First-principles data

SrPdGa (P2₁/c) / r2SCAN / optical reflectivity R at 450 nm 51 % / optical reflectivity R at 550 nm 56 % / optical reflectivity R at 633 nm 62 % / optical reflectivity R at 650 nm 63 %
SrAuZn₂Si (I4mm) / r2SCAN / optical reflectivity R at 450 nm 55 % / optical reflectivity R at 550 nm 53 % / optical reflectivity R at 633 nm 48 % / optical reflectivity R at 650 nm 47 %
Zr2Se2S (C2/c) / r2SCAN / optical reflectivity R at 450 nm 30 % / optical reflectivity R at 550 nm 27 % / optical reflectivity R at 633 nm 33 % / optical reflectivity R at 650 nm 35 %
La2ZnGa10 (I4/mmm) / r2SCAN / optical reflectivity R at 450 nm 63 % / optical reflectivity R at 550 nm 64 % / optical reflectivity R at 633 nm 64 % / optical reflectivity R at 650 nm 65 %
Cu₂Al (I4/mmm) / r2SCAN / optical reflectivity R at 450 nm 49 % / optical reflectivity R at 550 nm 45 % / optical reflectivity R at 633 nm 68 % / optical reflectivity R at 650 nm 69 %
Sc3RuGa2 (P4/mmm) / r2SCAN / optical reflectivity R at 450 nm 53 % / optical reflectivity R at 550 nm 57 % / optical reflectivity R at 633 nm 57 % / optical reflectivity R at 650 nm 57 %
Mg2AgAu9 (P4/mmm) / r2SCAN / optical reflectivity R at 450 nm 50 % / optical reflectivity R at 550 nm 65 % / optical reflectivity R at 633 nm 84 % / optical reflectivity R at 650 nm 86 %
HfZrCSe (P-6m2) / r2SCAN / optical reflectivity R at 450 nm 35 % / optical reflectivity R at 550 nm 44 % / optical reflectivity R at 633 nm 52 % / optical reflectivity R at 650 nm 53 %